DFT results

formula, space group, case, method, result
Co-Ni-Sn compound CoNiSn2, "P-3m1, no. 164", -, PBEsol, lowest optical phonon frequency at Γ (imaginary shown as negative) 143.7 cm^-1; ab-plane electron-phonon resistivity at 300 K 7.115 μΩ·cm; c-axis electron-phonon resistivity at 300 K 17.52 μΩ·cm; e-ph coupling constant 0.272; electron mean free path at 300 K 10.28 nm
Sc-Ni-Cd compound Sc3Ni2Cd, "P4/mmm, no. 123", -, PBEsol, lowest optical phonon frequency at Γ (imaginary shown as negative) 81.91 cm^-1
V-In compound V2In, "I4/mmm, no. 139", -, r2SCAN, lowest optical phonon frequency at Γ (imaginary shown as negative) 164.8 cm^-1
ordered MgS0.5Te0.5, "P3m1, no. 156", P = 2 GPa, r2SCAN, lowest optical phonon frequency at Γ (imaginary shown as negative) 63.17 cm^-1; average κL at 300 K 11.74 W/(m·K); lattice thermal conductivity perpendicular to the c axis at 300 K 12.74 W/(m·K); direction-averaged lattice contribution to the thermal conductivity at 300 K with every element isotopically pure 12.29 W/(m·K)